First-principles data

According to r²SCAN, F7SmSn (P21/c, monoclinic) (for T = 600 K) has an a-axis lattice thermal conductivity of 1.3 W/m-K, a κ_L,b of 1.3 W/m-K and a κ_L along c of 1.4 W/m-K.
According to r²SCAN, the (110) surface plane of TaZn8 (I4/mmm, tetragonal) (11.6 Å thick film) has a density of states N(E) averaged over approximately E_F ± 0.2 eV of 0.340 states/eV per atom.
At the r²SCAN level, high-temperature barium germanate shows a bulk elastic modulus of 56 GPa.
According to r²SCAN, Bi3O12SbW2 (P1, triclinic) has a largest thickness-shear coupling k² of 42.9 %, a largest thin-film piezoelectric coefficient e_31,f of 4.53 C/m2 and a highest figure of merit for piezoelectric energy harvesting of 22.9 GPa.